| crystal | symmetry | system | functional | remark | result | experiment |
|---|---|---|---|---|---|---|
| hexagonal CCaCsFO$_{3}$ | P$\bar{6}$m2 | on the lattice of CsPbCO3F | HSE06+BSE | - | binding energy of the lowest direct exciton 1.707 eV; refractive index at 589 nm with excitons 1.691 | - |
| ZnHfF6 | R-3 | - | HSE06+BSE | - | binding energy of the lowest direct exciton 2.895 eV; energy of the lowest bright exciton 7.345 eV; refractive index at 589 nm with excitons 1.555 | - |
| CH7Al3O | P-1 | - | HSE06+BSE | - | binding energy of the lowest direct exciton 0.945 eV; energy of the lowest bright exciton 2.274 eV | - |
| BN | Fmm2 | +2% biaxial strain in the (010) plane | HSE06+BSE | - | binding energy of the lowest direct exciton 0.713 eV; energy of the lowest bright exciton 4.920 eV; refractive index at 589 nm with excitons 2.231 | unstrained BN (4-coordinated): refractive index = 2.117 (at 589 nm); unstrained BN (hexagonal, P63/mmc): exciton binding energy = 130 meV |
| hexagonal CmCl$_{3}$ | P6$_{3}$/m | - | HSE06+BSE | doubtful | binding energy of the lowest direct exciton 1.021 eV; energy of the lowest bright exciton 4.882 eV; refractive index at 589 nm with excitons 2.015 | - |
| triclinic O$_{2}$Si | P1 | +1% uniaxial strain along [100] | HSE06+BSE | - | binding energy of the lowest direct exciton 1.637 eV; refractive index at 589 nm with excitons 1.494 | unstrained O2Si (quartz, P3121): refractive index = 1.5442 (at 589 nm, 293 K); unstrained O2Si (α-quartz, P3121): exciton binding energy = 0.6 eV (single crystal, approximate, absorption edge minus first exciton peak) |
| tetragonal CsF$_{4}$TlZn | I4mm | +2% uniaxial strain along [001] | HSE06+BSE | - | binding energy of the lowest direct exciton 0.977 eV; energy of the lowest bright exciton 4.783 eV; refractive index at 589 nm with excitons 1.822 | - |
| orthorhombic Bi$_{2}$O$_{6}$W | Aea2 | at 4 GPa | HSE06+BSE | - | binding energy of the lowest direct exciton 0.360 eV; refractive index at 589 nm with excitons 2.526 | - |
| cristobalite-type AlO$_{4}$P | I$\bar{4}$ | - | HSE06+BSE | - | binding energy of the lowest direct exciton 1.465 eV; refractive index at 589 nm with excitons 1.504 | AlO4P (cristobalite type): refractive index = 1.465 (at 589 nm) |
| monoclinic AgF$_{2}$Na | P2$_{1}$/m | +2% uniaxial strain along [100], other dimensions held | G0W0+BSE | - | binding energy of the lowest direct exciton 1.348 eV; energy of the lowest bright exciton 3.190 eV; refractive index at 589 nm with excitons 1.650 | - |
| RbCN5O2 | Cc | - | G0W0+BSE | - | binding energy of the lowest direct exciton 3.860 eV; energy of the lowest bright exciton 4.814 eV | - |
| tetragonal AlKO$_{4}$Si | I$\bar{4}$ | +3.6% biaxial strain in the (110) plane | HSE06+BSE | - | binding energy of the lowest direct exciton 1.102 eV; refractive index at 589 nm with excitons 1.581 | unstrained AlKO4Si (kaliophilite): refractive index = 1.532 (at 589 nm, single tabulated index) |
| Ca3Ga2O6 | I4/mmm | - | G0W0+BSE | - | binding energy of the lowest direct exciton 0.606 eV; reflectance at 589 nm 11.13 %; refractive index at 589 nm 2.001 | - |
| tetragonal F$_{6}$InK$_{3}$ | I4/m | - | HSE06+BSE | - | binding energy of the lowest direct exciton 2.446 eV; energy of the lowest bright exciton 5.535 eV; refractive index at 589 nm with excitons 1.480 | - |